Calculated properties

Ti-Co-Pt compound Ti$_2$Co$_3$Pt$_3$ (space group Pmmm) / r2SCAN+DMFT at 600 K with a fixed double counting, paramagnetic / paramagnetic DMFT band gap: 0.0 eV / DMFT local moment μ$_{loc}$ (instantaneous): 1.561 Bohr magnetons / local magnetic moment at long times in dynamical mean-field theory: 0.42 Bohr magnetons
Mn2GeC (space group P63/mmc), j: 0.55, double counting: fixed, bands: pbesol, kelvin: 600 / PBEsol+DMFT at 600 K with J = 0.55 eV and a fixed double counting, paramagnetic / paramagnetic DMFT band gap: 0.0 eV / mass enhancement m*/m from DFT+DMFT: 2.08 / Sommerfeld constant per formula unit calculated within DMFT: 43.8 mJ/(mol K²) / DMFT long-time local moment along one axis in the paramagnetic state, maximum over sites: 0.91 Bohr magnetons / largest single-axis instantaneous local moment from dynamical mean-field theory: 2.04 Bohr magnetons
titanium carbide (Ti$_8$C$_5$) (space group R$\bar{3}$m) / PBEsol+DMFT at 600 K with a fixed double counting, paramagnetic / paramagnetic DMFT band gap: 0.0 eV / mass enhancement m*/m from DFT+DMFT: 1.14 / Sommerfeld constant per formula unit calculated within DMFT: 6.9 mJ/(mol K²) / largest single-axis instantaneous local moment from dynamical mean-field theory: 1.56 Bohr magnetons / DMFT long-time local moment along one axis in the paramagnetic state, maximum over sites: 0.10 Bohr magnetons
La2Pd12Si7 (space group P-3) / PBEsol+DMFT at 600 K with a fixed double counting, paramagnetic / paramagnetic DMFT band gap: 0.0 eV / mass enhancement m*/m from DFT+DMFT: 1.02 / Sommerfeld constant per formula unit calculated within DMFT: 16.3 mJ/(mol K²) / largest single-axis instantaneous local moment from dynamical mean-field theory: 0.76 Bohr magnetons / DMFT long-time local moment along one axis in the paramagnetic state, maximum over sites: 0.02 Bohr magnetons
titanium tantalum carbide (TiTa$_2$C$_3$) (space group P$\bar{3}$m1), double counting: fixed, bands: r2scan, kelvin: 600 / r2SCAN+DMFT at 600 K with a fixed double counting, paramagnetic / paramagnetic DMFT band gap: 0.0 eV / mass enhancement m*/m from DFT+DMFT: 1.03 / Sommerfeld constant per formula unit calculated within DMFT: 4.1 mJ/(mol K²) / local magnetic moment at long times in dynamical mean-field theory: 0.09 Bohr magnetons / DMFT local moment μ$_{loc}$ (instantaneous): 1.485 Bohr magnetons
chromium titanium niobium oxide (CrTiNb$_8$O$_7$) (space group P4/mmm), double counting: following, bands: pbesol, kelvin: 600 / PBEsol+DMFT at 600 K, paramagnetic / paramagnetic DMFT band gap: 0.0 eV / mass enhancement m*/m from DFT+DMFT: 1.21 / Sommerfeld constant per formula unit calculated within DMFT: 26.9 mJ/(mol K²) / DMFT long-time local moment along one axis in the paramagnetic state, maximum over sites: 0.44 Bohr magnetons / largest single-axis instantaneous local moment from dynamical mean-field theory: 2.05 Bohr magnetons
cerium cobalt germanide (Ce$_3$CoGe$_3$) (space group Imm2) / PBEsol+DMFT at 600 K with a fixed double counting and no 4f levels on trivalent Ce, paramagnetic / paramagnetic DMFT band gap: 0.0 eV / DMFT local moment μ$_{loc}$ (instantaneous): 1.47 Bohr magnetons / mass enhancement m*/m from DFT+DMFT: 1.20 / local magnetic moment at long times in dynamical mean-field theory: 0.30 Bohr magnetons / Sommerfeld constant per formula unit calculated within DMFT: 15.0 mJ/(mol K²)
La-Ni-Pb compound La$_4$Ni$_3$Pb$_4$ (space group R3) / PBEsol+DMFT at 600 K with a fixed double counting, paramagnetic / paramagnetic DMFT band gap: 0.0 eV / mass enhancement m*/m from DFT+DMFT: 1.11 / Sommerfeld constant per formula unit calculated within DMFT: 22.6 mJ/(mol K²) / largest single-axis instantaneous local moment from dynamical mean-field theory: 1.01 Bohr magnetons / DMFT long-time local moment along one axis in the paramagnetic state, maximum over sites: 0.10 Bohr magnetons
Ti2Fe3Pt3 (space group Pmmm), double counting: fixed, bands: r2scan, kelvin: 600 / r2SCAN+DMFT at 600 K with a fixed double counting, paramagnetic / paramagnetic DMFT band gap: 0.0 eV / local magnetic moment at long times in dynamical mean-field theory: 1.28 Bohr magnetons / DMFT local moment μ$_{loc}$ (instantaneous): 2.113 Bohr magnetons
FeB-type MnB (space group Pnma), double counting: fixed, bands: r2scan, kelvin: 600 / r2SCAN+DMFT at 600 K with a fixed double counting, paramagnetic / paramagnetic DMFT band gap: 0.0 eV; vs measured: MnB (Pnma): band gap 0 eV (a metal, no gap)
Co4GeSi3 (space group R3), double counting: fixed, bands: r2scan, kelvin: 600 / r2SCAN+DMFT at 600 K with a fixed double counting, paramagnetic / paramagnetic DMFT band gap: 0.0 eV / mass enhancement m*/m from DFT+DMFT: 1.30 / Sommerfeld constant per formula unit calculated within DMFT: 4.3 mJ/(mol K²) / DMFT long-time local moment along one axis in the paramagnetic state, maximum over sites: 0.07 Bohr magnetons / largest single-axis instantaneous local moment from dynamical mean-field theory: 1.30 Bohr magnetons
Sc3Cu2Ga (space group P-3m1) / r2SCAN+DMFT at 600 K with a fixed double counting, paramagnetic / paramagnetic DMFT band gap: 0.0 eV
manganese cobalt silicide (Mn$_5$Co$_6$Si) (space group Immm) / PBEsol+DMFT at 600 K with a fixed double counting, paramagnetic / paramagnetic DMFT band gap: 0.0 eV / largest single-axis instantaneous local moment from dynamical mean-field theory: 3.53 Bohr magnetons / local magnetic moment at long times in dynamical mean-field theory: 3.32 Bohr magnetons
vanadium iron silicide (VFe$_4$Si$_2$) (space group P4$_2$/mnm), double counting: fixed, bands: r2scan, kelvin: 600 / r2SCAN+DMFT at 600 K with a fixed double counting, paramagnetic / paramagnetic DMFT band gap: 0.0 eV
lithium iron germanide (LiFe$_6$Ge$_5$) (space group R$\bar{3}$m) / r2SCAN+DMFT at 600 K with a fixed double counting, paramagnetic / paramagnetic DMFT band gap: 0.0 eV / largest single-axis instantaneous local moment from dynamical mean-field theory: 2.13 Bohr magnetons / DMFT long-time local moment along one axis in the paramagnetic state, maximum over sites: 1.35 Bohr magnetons
V-Co-Be compound VCo$_3$Be$_2$ (space group Pmma), double counting: fixed, bands: r2scan, kelvin: 600 / r2SCAN+DMFT at 600 K with a fixed double counting, paramagnetic / paramagnetic DMFT band gap: 0.0 eV / mass enhancement m*/m from DFT+DMFT: 1.33 / Sommerfeld constant per formula unit calculated within DMFT: 3.4 mJ/(mol K²) / DMFT long-time local moment along one axis in the paramagnetic state, maximum over sites: 0.09 Bohr magnetons / largest single-axis instantaneous local moment from dynamical mean-field theory: 1.77 Bohr magnetons
HoNiO$_3$ perovskite (space group Pnma), double counting: following, bands: r2scan, kelvin: 600 / r2SCAN+DMFT at 600 K with no U on the anions, paramagnetic (remark: 4f levels left out; 4f moments left out) / paramagnetic DMFT band gap: 0.0 eV / DMFT long-time local moment along one axis in the paramagnetic state, maximum over sites: 0.53 Bohr magnetons / largest single-axis instantaneous local moment from dynamical mean-field theory: 1.32 Bohr magnetons
Sr7Tc9O27 (space group P-31m), double counting: following, bands: pbesol, kelvin: 600 / PBEsol+DMFT at 600 K, paramagnetic / paramagnetic DMFT band gap: 0.0 eV / local magnetic moment at long times in dynamical mean-field theory: 1.88 Bohr magnetons / DMFT local moment μ$_{loc}$ (instantaneous): 2.38 Bohr magnetons
yttrium palladium germanide (Y$_2$Pd$_{12}$Ge$_7$) (space group P$\bar{3}$) / PBEsol+DMFT at 600 K with a fixed double counting, paramagnetic / paramagnetic DMFT band gap: 0.0 eV / mass enhancement m*/m from DFT+DMFT: 1.02 / Sommerfeld constant per formula unit calculated within DMFT: 14.1 mJ/(mol K²) / largest single-axis instantaneous local moment from dynamical mean-field theory: 0.75 Bohr magnetons / DMFT long-time local moment along one axis in the paramagnetic state, maximum over sites: 0.02 Bohr magnetons
Mo-Zn compound MoZn$_3$ (space group Pm$\bar{3}$m) / r2SCAN+DMFT at 600 K with a fixed double counting, paramagnetic / paramagnetic DMFT band gap: 0.0 eV / mass enhancement m*/m from DFT+DMFT: 1.10 / Sommerfeld constant per formula unit calculated within DMFT: 2.0 mJ/(mol K²) / largest single-axis instantaneous local moment from dynamical mean-field theory: 1.61 Bohr magnetons / DMFT long-time local moment along one axis in the paramagnetic state, maximum over sites: 0.05 Bohr magnetons
Cr2GeC MAX phase (space group P63/mmc), double counting: fixed, bands: r2scan, kelvin: 600 / r2SCAN+DMFT at 600 K with a fixed double counting, paramagnetic / paramagnetic DMFT band gap: 0.0 eV / DMFT long-time local moment along one axis in the paramagnetic state, maximum over sites: 0.59 Bohr magnetons / largest single-axis instantaneous local moment from dynamical mean-field theory: 2.05 Bohr magnetons; vs measured: Cr2GeC (Cr2AlC type, P63/mmc): band gap 0 eV (a metal, no gap)
nickel palladium thallium hydride (NiPd$_5$Tl$_2$H) (space group P4/mmm), double counting: fixed, bands: r2scan, kelvin: 600 / r2SCAN+DMFT at 600 K with a fixed double counting, paramagnetic / paramagnetic DMFT band gap: 0.0 eV / DMFT long-time local moment along one axis in the paramagnetic state, maximum over sites: 0.60 Bohr magnetons / largest single-axis instantaneous local moment from dynamical mean-field theory: 1.03 Bohr magnetons
La$_8$Fe$_4$Ti$_4$As$_3$N$_{12}$S (space group P4mm), double counting: fixed, bands: pbesol, kelvin: 600 / PBEsol+DMFT at 600 K with a fixed double counting, paramagnetic / paramagnetic DMFT band gap: 0.0 eV / DMFT long-time local moment along one axis in the paramagnetic state, maximum over sites: 2.02 Bohr magnetons / largest single-axis instantaneous local moment from dynamical mean-field theory: 2.47 Bohr magnetons
Ta3Fe8Ga (space group P3m1), double counting: fixed, bands: pbesol, kelvin: 300 / PBEsol+DMFT at 300 K with a fixed double counting, paramagnetic / paramagnetic DMFT band gap: 0.0 eV / mass enhancement m*/m from DFT+DMFT: 2.10 / Sommerfeld constant per formula unit calculated within DMFT: 104.7 mJ/(mol K²) / DMFT long-time local moment along one axis in the paramagnetic state, maximum over sites: 0.60 Bohr magnetons / largest single-axis instantaneous local moment from dynamical mean-field theory: 1.97 Bohr magnetons